{"compound": "orthorhombic ZnPt2In intermetallic", "space_group": "Pmm2", "method": "BEEF-vdW", "volume of the unit cell [Å³]": 67.51, "number of atoms in the cell": 4}
{"compound": "hexagonal LuGa2 intermetallic", "space_group": "P6/mmm", "method": "r²SCAN+SOC", "volume of the unit cell (3 atoms) [Å³]": 56.20, "volume per atom [Å³]": 18.73}
{"compound": "tetragonal ZrScTi2Ni8Al4", "space_group": "I4/mmm", "method": "DFT (PBEsol)", "volume of the unit cell (Z = 2) [Å³]": 416.6, "volume per atom [Å³]": 13.02}
{"compound": "monoclinic Sr3YFeN4 (strontium yttrium iron nitride)", "space_group": "P2_1/m", "method": "r2SCAN meta-GGA", "volume of the unit cell [Å³]": 1307, "number of formula units Z": 8}
{"compound": "Y2GeO5", "space_group": "C2/c", "method": "r²SCAN+rVV10", "volume of the unit cell [Å³]": 887.7, "number of atoms in the cell": 64, "volume per atom [Å³]": 13.87}
{"compound": "orthorhombic Cs2K2O (cesium potassium oxide)", "space_group": "Cmcm", "method": "r2SCAN meta-GGA", "volume of the unit cell (40 atoms) [Å³]": 1993}
{"compound": "orthorhombic In3GaAsPSb2", "space_group": "Amm2", "method": "WC", "volume of the unit cell [Å³]": 464.8, "number of formula units Z": 2}
{"compound": "cubic cuprous nitride", "space_group": "Pm-3m", "method": "PET-OMat-S (machine-learned potential)", "volume of the unit cell (Z = 1) [Å³]": 55.38}